HSE06+SOC predicts that mobile electrons in rocksalt yttrium monoarsenide (Fm-3m, No. 225) has a Seebeck coefficient at 600 K (doping 1e+18 per cm³) of -21 μV/K, a Seebeck coefficient at 600 K (doping 1e+19 per cm³) of -22 μV/K, a Seebeck coefficient at 600 K (doping 1e+20 per cm³) of -25 μV/K and a Seebeck coefficient at 600 K (doping 1e+21 per cm³) of -30 μV/K.